DFT results

VPdGe in P-62m, No. 189 by r2SCAN (remark: not the ground state) -> unit cell volume (9 atoms) 136.8 Å³
BaAs2 in Pc, No. 7 by r²SCAN+rVV10 -> unit cell volume (Z = 6) 529.6 Å³, volume per atom 29.42 Å³
WRu in Fd-3m by PBE -> unit cell volume (Z = 16) 482.5 Å³
B82-Zr2Al in P63/mmc by PET-OMat-S (machine-learned potential) -> unit cell volume 123.4 Å³, number of formula units Z 2